Calculated properties

Task: estimate the DFT (r2SCAN) result for Hf2ZrAgN (P4/mmm, tetragonal).
Answer: intensity reflection coefficient at 450 nm 50 %, intensity reflection coefficient at 550 nm 49 %, intensity reflection coefficient at 633 nm 52 % and intensity reflection coefficient at 650 nm 51 %

Q: What does DFT (r2SCAN) give for Ba2AgAu3Zn4 (P-4m2, tetragonal)?
A: The intensity reflection coefficient at 450 nm is 63 %, the intensity reflection coefficient at 550 nm is 61 %, the intensity reflection coefficient at 633 nm is 67 % and the intensity reflection coefficient at 650 nm is 68 %.

Q: What does DFT (r2SCAN) give for Mo2RhIr5 (Amm2, orthorhombic)?
A: The intensity reflection coefficient at 450 nm is 64 %, the intensity reflection coefficient at 550 nm is 62 %, the intensity reflection coefficient at 633 nm is 61 % and the intensity reflection coefficient at 650 nm is 61 %.

Task: estimate the DFT (r2SCAN) result for HfPd6Sb (P4/mmm, tetragonal).
Answer: intensity reflection coefficient at 450 nm 60 %, intensity reflection coefficient at 550 nm 56 %, intensity reflection coefficient at 633 nm 54 % and intensity reflection coefficient at 650 nm 55 %

Task: estimate the DFT (r2SCAN) result for tau-boride Ni20AlB14.
Answer: intensity reflection coefficient at 450 nm 44 %, intensity reflection coefficient at 550 nm 52 %, intensity reflection coefficient at 633 nm 56 % and intensity reflection coefficient at 650 nm 56 %

Task: estimate the DFT (r2SCAN) result for Ba2Bi2O5 (P4/mmm).
Answer: intensity reflection coefficient at 450 nm 22 %, intensity reflection coefficient at 550 nm 22 %, intensity reflection coefficient at 633 nm 24 % and intensity reflection coefficient at 650 nm 25 %

Q: What does DFT (r2SCAN) give for TiAl3C3 (P63/mmc, hexagonal)?
A: The intensity reflection coefficient at 450 nm is 26 %, the intensity reflection coefficient at 550 nm is 28 %, the intensity reflection coefficient at 633 nm is 32 % and the intensity reflection coefficient at 650 nm is 32 %.

Task: estimate the DFT (r2SCAN) result for Sc3NiAl5 (P-62m, hexagonal).
Answer: intensity reflection coefficient at 450 nm 47 %, intensity reflection coefficient at 550 nm 54 %, intensity reflection coefficient at 633 nm 57 % and intensity reflection coefficient at 650 nm 57 %

Q: What does DFT (r2SCAN) give for Y2ZnSi2 (C2/m, monoclinic)?
A: The intensity reflection coefficient at 450 nm is 46 %, the intensity reflection coefficient at 550 nm is 46 %, the intensity reflection coefficient at 633 nm is 45 % and the intensity reflection coefficient at 650 nm is 45 %.

Q: What does DFT (r2SCAN) give for NdMnGe (P4/nmm, tetragonal)?
A: The intensity reflection coefficient at 450 nm is 45 %, the intensity reflection coefficient at 550 nm is 48 %, the intensity reflection coefficient at 633 nm is 51 % and the intensity reflection coefficient at 650 nm is 51 %.

Q: What does DFT (r2SCAN) give for TbScGe (I4/mmm)?
A: The intensity reflection coefficient at 450 nm is 45 %, the intensity reflection coefficient at 550 nm is 50 %, the intensity reflection coefficient at 633 nm is 50 % and the intensity reflection coefficient at 650 nm is 49 %.

Q: What does DFT (r2SCAN) give for Ca6AgGa (I4/mmm, tetragonal)?
A: The intensity reflection coefficient at 450 nm is 47 %, the intensity reflection coefficient at 550 nm is 69 %, the intensity reflection coefficient at 633 nm is 76 % and the intensity reflection coefficient at 650 nm is 77 %.

Q: What does DFT (r2SCAN) give for La4ScAg5 (P4/mmm)?
A: The intensity reflection coefficient at 450 nm is 49 %, the intensity reflection coefficient at 550 nm is 47 %, the intensity reflection coefficient at 633 nm is 52 % and the intensity reflection coefficient at 650 nm is 54 %.

Q: What does DFT (r2SCAN) give for NiZn2Ga (P63/mmc, hexagonal)?
A: The intensity reflection coefficient at 450 nm is 56 %, the intensity reflection coefficient at 550 nm is 55 %, the intensity reflection coefficient at 633 nm is 51 % and the intensity reflection coefficient at 650 nm is 51 %.

Q: What does DFT (r2SCAN) give for V4GaC2S (P-6m2)?
A: The intensity reflection coefficient at 450 nm is 48 %, the intensity reflection coefficient at 550 nm is 52 %, the intensity reflection coefficient at 633 nm is 49 % and the intensity reflection coefficient at 650 nm is 48 %.

Task: estimate the DFT (r2SCAN) result for TiMoAs (P-62m, hexagonal).
Answer: intensity reflection coefficient at 450 nm 57 %, intensity reflection coefficient at 550 nm 57 %, intensity reflection coefficient at 633 nm 60 % and intensity reflection coefficient at 650 nm 61 %

Task: estimate the DFT (r2SCAN) result for In5Ga2 (P-1).
Answer: intensity reflection coefficient at 450 nm 84 %, intensity reflection coefficient at 550 nm 85 %, intensity reflection coefficient at 633 nm 85 % and intensity reflection coefficient at 650 nm 85 %

Task: estimate the DFT (r2SCAN) result for PdPt3Zn7 (Cmcm, orthorhombic).
Answer: intensity reflection coefficient at 450 nm 49 %, intensity reflection coefficient at 550 nm 59 %, intensity reflection coefficient at 633 nm 60 % and intensity reflection coefficient at 650 nm 61 %

Task: estimate the r2SCAN+U+rVV10 result for Rb2CrCl4 (I4/mmm, tetragonal).
Answer: intensity reflection coefficient at 450 nm 6 %, intensity reflection coefficient at 550 nm 4 %, intensity reflection coefficient at 633 nm 3 % and intensity reflection coefficient at 650 nm 3 %

Q: What does DFT (r2SCAN) give for Sc4MgRu3 (P4/mmm, tetragonal)?
A: The intensity reflection coefficient at 450 nm is 44 %, the intensity reflection coefficient at 550 nm is 46 %, the intensity reflection coefficient at 633 nm is 50 % and the intensity reflection coefficient at 650 nm is 50 %.

Task: estimate the DFT (r2SCAN) result for Ba2Cu5Si4 (C2/m, monoclinic).
Answer: intensity reflection coefficient at 450 nm 42 %, intensity reflection coefficient at 550 nm 47 %, intensity reflection coefficient at 633 nm 49 % and intensity reflection coefficient at 650 nm 49 %

Q: What does DFT (r2SCAN) give for La3PdAg3 (Imm2, orthorhombic)?
A: The intensity reflection coefficient at 450 nm is 44 %, the intensity reflection coefficient at 550 nm is 48 %, the intensity reflection coefficient at 633 nm is 53 % and the intensity reflection coefficient at 650 nm is 55 %.

Q: What does DFT (r2SCAN) give for NiAlP (F-43m, cubic)?
A: The intensity reflection coefficient at 450 nm is 46 %, the intensity reflection coefficient at 550 nm is 41 %, the intensity reflection coefficient at 633 nm is 40 % and the intensity reflection coefficient at 650 nm is 40 %.

Task: estimate the r2SCAN+rVV10 result for Pt3Rh2Se10 (P-3m1, trigonal).
Answer: intensity reflection coefficient at 450 nm 51 %, intensity reflection coefficient at 550 nm 48 %, intensity reflection coefficient at 633 nm 52 % and intensity reflection coefficient at 650 nm 51 %

Q: What does DFT (r2SCAN) give for MnFeCo2 (P4/mmm, tetragonal)?
A: The intensity reflection coefficient at 450 nm is 54 %, the intensity reflection coefficient at 550 nm is 53 %, the intensity reflection coefficient at 633 nm is 54 % and the intensity reflection coefficient at 650 nm is 55 %.

Task: estimate the r2SCAN+rVV10 result for CaInBi2 (P4/mmm).
Answer: intensity reflection coefficient at 450 nm 67 %, intensity reflection coefficient at 550 nm 72 %, intensity reflection coefficient at 633 nm 76 % and intensity reflection coefficient at 650 nm 77 %

Task: estimate the DFT (r2SCAN) result for YNiSi3 (I4mm, tetragonal).
Answer: intensity reflection coefficient at 450 nm 58 %, intensity reflection coefficient at 550 nm 57 %, intensity reflection coefficient at 633 nm 57 % and intensity reflection coefficient at 650 nm 57 %

Q: What does DFT (r2SCAN) give for Zr3SiN (Cmcm, orthorhombic)?
A: The intensity reflection coefficient at 450 nm is 47 %, the intensity reflection coefficient at 550 nm is 46 %, the intensity reflection coefficient at 633 nm is 48 % and the intensity reflection coefficient at 650 nm is 48 %.

Q: What does DFT (r2SCAN) give for Sr2PdCuP2 (P-6m2)?
A: The intensity reflection coefficient at 450 nm is 32 %, the intensity reflection coefficient at 550 nm is 38 %, the intensity reflection coefficient at 633 nm is 30 % and the intensity reflection coefficient at 650 nm is 29 %.

Task: estimate the DFT (r2SCAN) result for FeIr (I41/amd, tetragonal).
Answer: intensity reflection coefficient at 450 nm 67 %, intensity reflection coefficient at 550 nm 69 %, intensity reflection coefficient at 633 nm 67 % and intensity reflection coefficient at 650 nm 68 %

Q: What does DFT (r2SCAN) give for TaAl2 (Pnma, orthorhombic)?
A: The intensity reflection coefficient at 450 nm is 53 %, the intensity reflection coefficient at 550 nm is 51 %, the intensity reflection coefficient at 633 nm is 54 % and the intensity reflection coefficient at 650 nm is 54 %.

Q: What does r2SCAN+rVV10 give for Sr6IrPt (Amm2, orthorhombic)?
A: The intensity reflection coefficient at 450 nm is 41 %, the intensity reflection coefficient at 550 nm is 50 %, the intensity reflection coefficient at 633 nm is 53 % and the intensity reflection coefficient at 650 nm is 53 %.